Simulation summary

crystal	symmetry	method	Sommerfeld parameter γ [mJ/(mol K²)]
MgTi2CSn	P4/mmm	PBEsol+DMFT	11.340
D022 vanadium trialuminide (VAl3)	-	PBEsol+DMFT	3.160